At the DFT-PBEsol level, monoclinic CoY3Te in #11 shows a conventional cell volume (Z = 2) of 248.3 Å³.

According to DFT-PBE, monoclinic SnSi5Ge6 in #8 has a conventional cell volume of 559.3 Å³, a number of atoms in the cell of 24 and a volume per atom of 23.30 Å³.

At the r2SCAN+rVV10 level, rhombohedral Ga4Te2SeS in #160 shows a conventional cell volume (hexagonal axes, 24 atoms) of 637.7 Å³.

According to DFT-r2SCAN, orthorhombic V2O5 in #26 has a conventional cell volume (Z = 4) of 418.9 Å³.

At the DFT-r2SCAN level, monoclinic In2Ag3La4 in #12 shows a conventional cell volume of 497.9 Å³, a number of formula units Z of 2 and a volume per atom of 27.66 Å³.

According to DFT-r2SCAN, monoclinic Ni3Ru3Ge2Si2 in #8 has a conventional cell volume (Z = 2) of 274.5 Å³.

According to PET-MAD-S 1.6 (machine-learned potential), CsRbTeCl4Br2 in I-4m2 has a conventional cell volume (Z = 2) of 598.7 Å³.

At the DFT-PBEsol level, orthorhombic ZnCd2MgTe2S2 in #35 shows a conventional cell volume of 435.4 Å³, a number of formula units Z of 2 and a volume per atom of 27.21 Å³.

At the AM05 level, La3P2S in Immm shows a conventional cell volume (Z = 2) of 312.2 Å³ and a volume per atom of 26.02 Å³.

At the DFT-r2SCAN level, monoclinic GaIn3N4 in #6 shows a conventional cell volume of 116.1 Å³ and a number of formula units Z of 1.

According to r2SCAN+rVV10, tetragonal SnMnZnCuSe4 in #82 has a conventional cell volume of 392.8 Å³, a number of formula units Z of 2 and a volume per atom of 24.55 Å³.

At the DFT-PBEsol level, orthorhombic GaAl2Ni6Y6 in #71 shows a conventional cell volume of 541.4 Å³ and a number of formula units Z of 2.

At the DFT-r2SCAN level, monoclinic Au2TaTi2HfN2 in #11 shows a conventional cell volume (Z = 2) of 230.2 Å³.

At the r2SCAN+SOC level, tetragonal Al2CuAuTe4 in #121 shows a conventional cell volume of 457.6 Å³, a number of atoms in the cell of 16 and a volume per atom of 28.60 Å³.

According to DFT-r2SCAN, triclinic BiRbClF6 in #2 has a conventional cell volume (36 atoms) of 666.0 Å³.

At the DFT-PBE level, orthorhombic InLiS2 in #33 shows a conventional cell volume (Z = 4) of 374.7 Å³.